| Compound | Space group | System | Functional | Result |
|---|---|---|---|---|
| rhombohedral Pt1 Se1 | R-3m | - | r2SCAN+rVV10 | mean Bader basin volume V_Bader of Pt 18.1 Å³; mean Bader basin volume V_Bader of Se 21.2 Å³ |
| tetragonal Au3 Hf2 | P4/nmm | - | r2SCAN | electron population outside the atomic regions per formula unit 0.04 |
| monoclinic Pu1 Sc1 Se4 Tl2 | P2/m | - | HSE06 | calculated minimum direct band gap 1.78 eV |
| orthorhombic Cu3 S5 Sc2 Tl1 | Cmcm | temperature: 300 | Boltzmann equation in PET-MAD, on a structure that the potential relaxed and DFT didn't | MLIP-BTE fraction of phonon thermal conductivity arising from intermode tunneling at 300 K 21.86 %; relative weight of the four-phonon channel in the scattering of phonons that carry heat, from MLIP-based Boltzmann transport at 300 K 10.1 %; κ-weighted median phonon MFP (MLIP, BTE, 300 K) 14.1 nm; lattice thermal conductivity along the a axis at 300 K from the Boltzmann transport equation with a machine learning interatomic potential 1.61 W/(m K); MLIP-based phonon thermal conductivity in the b direction at 300 K from Boltzmann transport theory 0.72 W/(m K); c-axis phonon thermal conductivity κ_ph at T = 300 K (Boltzmann transport equation, MLFF) 1.17 W/(m K) |